First-principles data

Li2PbI4 in P3m1 by optB86b-vdW => unit-cell volume 256.8 Å³, number of formula units Z 1, volume per atom 36.68 Å³
monoclinic Ca6 La1 Li1 O24 Ti8 in Pm by r²SCAN => volume of the unit cell (Z = 1) 450.0 Å³, volume per atom 11.25 Å³
monoclinic Ag2 Au3 Pd4 in C2/m by r²SCAN => cell volume (18 atoms) 292.1 Å³, volume per atom 16.23 Å³
tetragonal As2 Cd1 Hf1 O8 in I-4m2 by CHGNet 0.3.0 (machine-learned potential) => unit cell volume (24 atoms) 302.4 Å³, volume per atom 12.60 Å³
PbCd2Te3 in Cc by PET-OMat-S (machine-learned potential) (remark: doubtful: it relaxed to a cell whose proportions differ from the given one's by over 8%) => unit cell volume (Z = 4) 963.1 Å³, volume per atom 40.13 Å³
NbSiC2 in P63mc by MACE-MPA-0 (machine-learned potential) => cell volume 101.2 Å³, number of formula units Z 2
ZrScRh10 in C2/m by HISS => unit cell volume 344.0 Å³, number of formula units Z 2
monoclinic Bi2 Se2 Te1 in Cm by r²SCAN+D3(BJ) => unit cell volume (10 atoms) 308.7 Å³, volume per atom 30.87 Å³
IrIn31Sb32 in Cm by r²SCAN+rVV10 => volume of the conventional unit cell 4406 Å³, number of atoms in the cell 128
rhombohedral Ba2 La1 S6 Ta1 in R-3 by HSE => cell volume (hexagonal axes, 30 atoms) 811.7 Å³
Ba6Rh2Ag in C2/m by r²SCAN => unit cell volume 820.1 Å³, number of atoms in the cell 18
orthorhombic C4H5N2SCl in Cmcm by r²SCAN+rVV10 => volume of the conventional unit cell 655.2 Å³, number of formula units Z 4
orthorhombic Cu1 Rh1 in Pmmn by PET-OMat-S (machine-learned potential) => unit cell volume 52.74 Å³, number of atoms in the cell 4
cubic gallium nitride by GFN1-xTB (tight binding) => cell volume V 103.3 Å³, number of atoms in the cell 8
Ba2SrSnO in P4/mmm by LAK => unit cell volume (5 atoms) 161.0 Å³
KLaTe2 in R-3m by DFT-LDA => unit cell volume (hexagonal axes) 432.0 Å³, number of atoms in the cell 12
cubic Cu3 Sc1 in Fm-3m by r²SCAN => volume of the conventional unit cell (16 atoms) 222.7 Å³
cubic Fe1 V3 in Pm-3n by OFR2 => conventional cell volume 97.31 Å³, number of formula units Z 2
MnN in P63mc by SevenNet-0 (machine-learned potential) => cell volume (4 atoms) 39.81 Å³, volume per atom 9.954 Å³
tetragonal Au4 Ta1 in I4/mmm by GGA-PBEsol (remark: doubtful: it relaxed to a cell whose proportions differ from the given one's by over 8%) => cell volume (Z = 2) 170.2 Å³
RbK3Cl4 in Pm-3m by r²SCAN+rVV10 => unit cell volume 253.1 Å³, number of formula units Z 1
Co2SnPb3 in Fmm2 by HSE => unit cell volume (Z = 4) 472.4 Å³, volume per atom 19.68 Å³
tetragonal Au3 Ni5 in I-4m2 by GGA-PBEsol => cell volume 206.6 Å³, number of atoms in the cell 16
A15 Nb3Au by GGA-PBEsol => cell volume 138.6 Å³, number of atoms in the cell 8
CsLu2F7 in Cmmm by SevenNet-0 (machine-learned potential) => volume of the unit cell 340.7 Å³, number of atoms in the cell 20
tetragonal Ba1 Ni1 O4 Ti1 in I4/mmm by r²SCAN+U => unit cell volume (Z = 4) 352.2 Å³
hexagonal In3 La3 Pt2 Rh1 in P-62m by r²SCAN => unit cell volume (Z = 1) 214.4 Å³
trigonal Co4 Ni3 Pd3 in P3m1 by GGA-PBEsol => volume of the unit cell 118.7 Å³, number of formula units Z 1, volume per atom 11.87 Å³
orthorhombic C2 In1 V5 in Immm by PET-OMat-S (machine-learned potential) => unit cell volume (16 atoms) 196.9 Å³
orthorhombic B4 La5 N9 in Pbcm by r²SCAN => unit cell volume 954.0 Å³, number of atoms in the cell 72, volume per atom 13.25 Å³
GaAlO3 in R3c by GGA-PBE => unit cell volume (hexagonal axes, Z = 6) 282.0 Å³, volume per atom 9.401 Å³
orthorhombic Cl3 In1 K2 in Immm by HSE => conventional cell volume 390.9 Å³, number of atoms in the cell 12